Computed values

Q: What does r2SCAN give for monoclinic RuNiLaSrO$_{6}$ (Pc)?
A: The unit cell volume is 241.8 Å³, the number of atoms in the cell is 20 and the volume per atom is 12.09 Å³.

Q: What does PBEsol give for SrAuSn2Ge (I4mm)?
A: The cell volume is 249.2 Å³ and the number of formula units Z is 2.